Computed values

* Ta4Ru (#87): DFT-PBEsol mean atomic volume 16.7 Å^3/atom
* MgCdSn2As4 (I-4), electrons: HSE06 with spin–orbit coupling (PF/τ)_max (300 K) 0.96 ×10¹⁰ W/(m K² s), (PF/τ)_max (600 K) 2.6 ×10¹⁰ W/(m K² s), (PF/τ)_max (900 K) 5.3 ×10¹⁰ W/(m K² s)
* Zr2N2S (#164): DFT (r2SCAN) main component Vzz of the EFG tensor at Zr 4.44 ×10²¹ V/m², asymmetry parameter of the electric field gradient at Zr 0.00, Zr quadrupolar coupling constant CQ (absolute value) 18.9 MHz, highest NQR transition frequency for Zr 5.67 MHz, main component Vzz of the EFG tensor at N -0.63 ×10²¹ V/m², asymmetry parameter of the electric field gradient at N 0.00
* NiPtZn6 (Fmmm): DFT (r2SCAN) ρλ figure of merit along the worst transport axis 11.7 ×10⁻¹⁶ Ω m²
* Ti3VRu8Ge3Si (#221): DFT (r2SCAN) shear modulus of elasticity 136 GPa, elastic modulus 347 GPa
* La2TaIr3 (#166): DFT (r2SCAN) bulk modulus K 161 GPa
* La6Y5Mg (#71): DFT (r2SCAN) unscreened plasma frequency 2.58 eV, Fermi-surface rms average of vF 2.93 ×10⁵ m/s, ρλ 23.1 ×10⁻¹⁶ Ω m², lowest free-carrier plasma energy 2.16 eV, max. plasma freq. 3.21 eV, ρ × λ (best axis) 15.4 ×10⁻¹⁶ Ω m²
* stannite-type CuZn2InSe4: DFT (r2SCAN) main component Vzz of the EFG tensor at Se 10.8 ×10²¹ V/m², asymmetry parameter of the electric field gradient at Se 0.79